Simulation summary

When orthorhombic CsCuSe (Cmcm, #63) is calculated with DFT-HSE06, the magnetization M is 0.0 μ_B/atom.
When trigonal Zr₂Te₃ (P3m1, #156) is calculated with r2SCAN+D4, the magnetization M is 0.0 μ_B/atom.
When RbBr3 (P21) is calculated with DFT-r2SCAN, the magnetization M is 0.0 μ_B/atom.
We ran r2SCAN+rVV10 on orthorhombic K₂AgTaS₄ (Fddd, #70) and found that its magnetization M is 0.0 μ_B/atom.
We ran DFT-PBEsol on rhombohedral BaPo(BO₃)₂ (R3̄, #148) and found that its magnetization M is 0.0 μ_B/atom.
When tetragonal Zr₂Ti₄Ag₃ (I4/mmm, #139) is calculated with DFT-r2SCAN, the magnetization M is 0.0 μ_B/atom.
We ran DFT-r2SCAN on Sr2HfSnO6 (R-3) and found that its magnetization M is 0.0 μ_B/atom.
We ran DFT-r2SCAN on orthorhombic NbWNO₇ (Imm2, #44) and found that its magnetization M is 0.0 μ_B/atom.
When monoclinic RbTaOCl₄ (C2, #5) is calculated with r2SCAN+rVV10, the magnetization M is 0.0 μ_B/atom.
When orthorhombic silver iron disulfide (AgFeS₂) (Pmc2₁, #26) is calculated with r2SCAN+rVV10, the magnetization M is 0.0 μ_B/atom.
We ran DFT-PBE on hexagonal LaIrSi (P6₃/mmc, #194) and found that its magnetization M is 0.0 μ_B/atom.
We ran DFT-r2SCAN on UON (Pnma) and found that its magnetization M is 0.3 μ_B/atom.
When tetragonal CuHgSe₂ (P4̄m2, #115) is calculated with DFT-r2SCAN, the magnetization M is 0.0 μ_B/atom.
We ran DFT-r2SCAN on monoclinic LiGd₄RhSi₄ (P2₁/m, #11) and found that its magnetization M is 0.0 μ_B/atom.
We ran DFT-r2SCAN on Cu2CoMnS4 (P-421m) and found that its magnetization M is 0.0 μ_B/atom.
We ran DFT-r2SCAN on Ni2In-type strontium dihydride and found that its magnetization M is 0.0 μ_B/atom.
We ran DFT-r2SCAN on hexagonal ZrRe₂ (P6₃/mmc, #194) and found that its magnetization M is 0.0 μ_B/atom.
When tetragonal TiCu (P4/mmm, #123) (in the TiAl lattice) is calculated with DFT-r2SCAN (remark: doubtful), the magnetization M is 0.5 μ_B/atom.
When monoclinic Ba₂LaBiO₆ (C2/m, #12) is calculated with r2SCANh, the magnetization M is 0.0 μ_B/atom.
When monoclinic arsenic(III) selenide (As₂Se₃) (C2/m, #12) is calculated with r2SCAN+D4, the magnetization M is 0.0 μ_B/atom.
We ran r2SCAN+U+rVV10 on tetragonal Rb₂NiCrCl₆ (I4/mmm, #139) and found that its magnetization M is 0.0 μ_B/atom.
When orthorhombic LuCoZnGa₄ (Pmm2, #25) is calculated with DFT-r2SCAN, the magnetization M is 0.0 μ_B/atom.
When cubic Rb₂KLuF₆ is calculated with DFT-r2SCAN, the magnetization M is 0.0 μ_B/atom.
When tetragonal Sr(PF₆)F (P42₁2, #90) is calculated with DFT-r2SCAN, the magnetization M is 0.0 μ_B/atom.
We ran DFT-PBEsol on tetragonal CaPtP (I4₁md, #109) and found that its magnetization M is 0.0 μ_B/atom.
When antiperovskite Ba₃SnO is calculated with DFT-HSE06, the magnetization M is 0.0 μ_B/atom.
We ran vdW-DF3-opt2 on orthorhombic strontium diiodide (SrI₂) (Pnnm, #58) and found that its magnetization M is 0.0 μ_B/atom.
When cubic Zr₄Ni₃AuPb₄ (P4̄3m, #215) is calculated with DFT-r2SCAN, the magnetization M is 0.0 μ_B/atom.
We ran DFT-r2SCAN on hexagonal Zr₃Be₄Si₂ (P6̄2m, #189) and found that its magnetization M is 0.0 μ_B/atom.
When tetragonal Li₂SnBi (P4/mmm, #123) is calculated with r2SCAN+rVV10, the magnetization M is 0.0 μ_B/atom.
We ran DFT-PBE on tetragonal YMg₃NiSi₂ (P4/nmm, #129) and found that its magnetization M is 0.0 μ_B/atom.
We ran DFT-r2SCAN on hexagonal Ba₃InCl₃F₆ (P6₃/m, #176) and found that its magnetization M is 0.0 μ_B/atom.